First-principles data

[r²SCAN shifted to the HSE06 gap] zircon-type NdVO4: refractive index at 589 nm (across c) = 1.99, refractive index at 589 nm (along c) = 2.17
[r²SCAN+rVV10 shifted to the HSE06 gap] Cs6Po2Se (Immm): refractive index at 589 nm (along a) = 2.11, refractive index at 589 nm (along b) = 2.12, refractive index at 589 nm (along c) = 2.11
[r²SCAN+rVV10 shifted to the HSE06 gap] Ca2Sn2S5 (Cmc21): refractive index at 589 nm (along a) = 2.70, refractive index at 589 nm (along b) = 2.72, refractive index at 589 nm (along c) = 2.89
[r²SCAN shifted to the HSE06 gap] ScNbCo2Bi2 (Pmn2_1): refractive index at 589 nm (along a) = 6.55, refractive index at 589 nm (along b) = 6.61, refractive index at 589 nm (along c) = 6.58
[r²SCAN+rVV10 shifted to the HSE06 gap] MgHg2Se2S (Cmc2_1): refractive index at 589 nm (along a) = 2.79, refractive index at 589 nm (along b) = 2.82, refractive index at 589 nm (along c) = 2.86
[r²SCAN shifted to the HSE06 gap] Tl2PdCr2S6 (C2/m): refractive index at 589 nm (at 45° from c) = 2.86, refractive index at 589 nm (along b) = 3.10, refractive index at 589 nm (at 29° from a) = 3.94
[r²SCAN shifted to the HSE06 gap] LiSrB9O15 (R3c): refractive index at 589 nm (across c) = 1.54, refractive index at 589 nm (along c) = 1.56
[r²SCAN+U+rVV10 shifted to the HSE06 gap] RbCrSn2Cl8 (P-1): refractive index at 589 nm (nearly perpendicular to the ac plane) = 1.96, refractive index at 589 nm (at 41° from c) = 2.02, refractive index at 589 nm (at 42° from a) = 2.05
[r²SCAN+rVV10 shifted to the HSE06 gap] Cs3Ca2At2Cl5 (I4/mmm): refractive index at 589 nm (across c) = 1.81, refractive index at 589 nm (along c) = 1.83
[r²SCAN shifted to the HSE06 gap] CsRb3Zn2H8 (P-3m1): refractive index at 589 nm (across c) = 1.69, refractive index at 589 nm (along c) = 1.73
[r²SCAN+U shifted to the HSE06 gap] CsSn2VF8 (P-1): refractive index at 589 nm (at 39° from a) = 1.61, refractive index at 589 nm (at 41° from b) = 1.68, refractive index at 589 nm (nearly perpendicular to the ab plane) = 1.69
[r²SCAN+rVV10 shifted to the HSE06 gap] RbNa2Au3As2 (R-3m): refractive index at 589 nm (across c) = 3.82, refractive index at 589 nm (along c) = 4.33
[r²SCAN+rVV10 shifted to the HSE06 gap] Ba11InAs9 (Iba2): refractive index at 589 nm (along a) = 4.09, refractive index at 589 nm (along b) = 4.02, refractive index at 589 nm (along c) = 3.65
[r²SCAN shifted to the HSE06 gap] Rb2PbZr3O8 (R3m): refractive index at 589 nm (across c) = 2.02, refractive index at 589 nm (along c) = 1.87
[r²SCAN shifted to the HSE06 gap] LiPbYS3 (C2/m): refractive index at 589 nm (at 3° from c) = 2.74, refractive index at 589 nm (along b) = 2.94, refractive index at 589 nm (nearly perpendicular to the bc plane) = 2.96
[r²SCAN shifted to the HSE06 gap] NaLiPu2S4 (Cmcm): refractive index at 589 nm (along a) = 3.26, refractive index at 589 nm (along b) = 2.55, refractive index at 589 nm (along c) = 2.50